Simulation summary

Calculations on ordered Cs0.5Rb1.5NpS3 (space group C2/m) with r²SCAN+rVV10 yield an absolute local spin moment on Np including SOC of 2.70 μ_B.

With r2SCAN, we obtain for potassium ruthenium iridium oxide (KRuIrO6) (space group P312) an O 2p electron count per atom (filled states) of 4.8 and an occupied O 2p band centre relative to the VBM of -3.83 eV.

Calculations on ScRuNOF6 (space group Imm2) with optB86b-vdW yield a volumetric mass density of 3.08 g cm⁻³ and a formation energy with respect to competing phases of 39 meV/atom.

With r²SCAN+rVV10, we obtain for Ni2In3(01-11) (P-3m1) deposited on CuInTe2(110) (I-42d) (remark: this method failed a lab check: work of separation) a work of separation of 0.98 J/m^2.

Calculations on zirconium zinc oxide (Zr3ZnO) (space group Cmcm) with r2SCAN yield a volumetric mass density of 6.96 g cm⁻³, a formation energy with respect to competing phases of -12 meV/atom, a cohesive energy E_c of 5.61 eV per atom and a DOS at E_F of 0.63 per eV per atom.

Calculations on C6H2N2S2 (space group P-1) with r²SCAN+rVV10 yield a stiffness coefficient c24 of -3.1 GPa, a stiffness coefficient c25 of 1.9 GPa, a stiffness coefficient c26 of 5.8 GPa, a stiffness coefficient c34 of -0.8 GPa, a stiffness coefficient c35 of 3.4 GPa and a stiffness coefficient c36 of -2.5 GPa.

With r2SCAN, we obtain for the Ti-Ir-Al compound Ti3Ir3Al2 (space group R3m) a bulk modulus K of 208 GPa.

With r2SCAN, we obtain for Fe19GaN5 (space group P4/m) a D(E_F) of 0.53 per eV per atom.